Task: estimate the EAM (force field) result for monoclinic FeCoPd4Ni5 (Cm).
Answer: unit-cell volume (22 atoms) 277.6 Å³ and volume per atom 12.62 Å³

Task: estimate the r2SCAN meta-GGA result for orthorhombic BaPbHf2O6 (Pmm2).
Answer: unit cell volume (10 atoms) 142.8 Å³

Q: What does r2SCANh+SOC give for monoclinic GaAl2In2BAs6 (Cm)?
A: The volume of the unit cell (Z = 2) is 544.3 Å³.

Task: estimate the r2SCAN meta-GGA result for CoV(BO3)2 (R-3).
Answer: cell volume (hexagonal axes, 30 atoms) 264.9 Å³